## CsKNpO4 (I4mm, tetragonal)
r2SCAN meta-GGA results
electron effective mass in the ab plane: 1.5 m₀

## Rb2BrClF8 (Immm)
r2SCAN meta-GGA results
electron effective mass along the c axis: 8.9 m₀
electron effective mass along [010]: 10 m₀
electron effective mass along a: 13 m₀

## Te2I2Br2 (P1, triclinic)
r²SCAN+rVV10 results
me* (16° from [1−11]): 0.25 m₀
me* (10° from [110]): 1.1 m₀
me* (19° from [10−1]): 2.2 m₀

## Ba12Cl5F19 (P-62m, hexagonal)
r2SCAN meta-GGA results
electron effective mass in the ab plane: 0.84 m₀
electron effective mass along the c axis: 0.51 m₀

## RbNaZrO3 (C2/c)
r2SCAN meta-GGA results
electron effective mass along [010]: 0.47 m₀
effective mass of electrons in the [101] direction: 0.56 m₀
me* (3° from [10−1]): 0.59 m₀

## BaLaCuO4 (I4mm, tetragonal)
r2SCAN meta-GGA results
electron effective mass in the ab plane: 3.1 m₀
electron effective mass along the c axis: 3.0 m₀

## MgMnTe4 (P21/c, monoclinic)
r²SCAN+rVV10 results
me* (14° from [10−1]): 0.83 m₀
electron effective mass along [010]: 0.94 m₀
me* (14° from [101]): 1.3 m₀

## C40H24F4N2O8Rh2 (P-1)
r²SCAN+rVV10 results
electron effective mass along a: 1.0 m₀

## LaTa2O5N (P21, monoclinic)
r2SCAN meta-GGA results
electron effective mass at 2° from the normal to the ab plane: 0.60 m₀
electron effective mass along [010]: 1.6 m₀
electron effective mass me* at 2° from a: 5.7 m₀

## Tl3TiOF5 (P1, triclinic)
r2SCAN meta-GGA results
me* (15° from [1−1−1]): 4.0 m₀
me* (24° from [1−11]): 12 m₀
me* (25° from [11−1]): 15 m₀

## HfTiCo2Bi2 (Pm)
r2SCAN meta-GGA results
effective electron mass along c*: 1.6 m₀
electron effective mass along [010]: 1.7 m₀
electron effective mass along a: 1.7 m₀

## Ca2AgSbO6 (P21/m, monoclinic)
r2SCAN meta-GGA results
electron effective mass along [010]: 0.78 m₀
me* (8° from [101]): 0.98 m₀
me* (11° from [10−1]): 15 m₀

## CaCrP2O7 (P21/c)
r²SCAN+U results
electron effective mass at 3° from the normal to the ab plane: 2.5 m₀
electron effective mass me* at 3° from a: 9.2 m₀

## Rb2MoI2Cl4 (I4/mmm, tetragonal)
r²SCAN+U+rVV10 results
electron effective mass in the ab plane: 2.0 m₀

## K2Co2PdSe4 (Fmmm, orthorhombic)
r2SCAN meta-GGA results
electron effective mass along a: 0.50 m₀
electron effective mass along the c axis: 0.96 m₀
electron effective mass along [010]: 2.0 m₀

## BaCuGaF6 (C2)
r2SCAN meta-GGA results
electron effective mass m* along a direction tilted 15° from the reciprocal axis a*: 0.57 m₀
electron effective mass along [010]: 0.70 m₀
electron effective mass along a direction 15° from [001]: 0.75 m₀